## lithium niobium oxide LiNb3O8 in P2_1/c
MPB, on r2SCAN with the gap of HSE06 results
minimum wavelength for anomalous GVD in a waveguide: 620 nm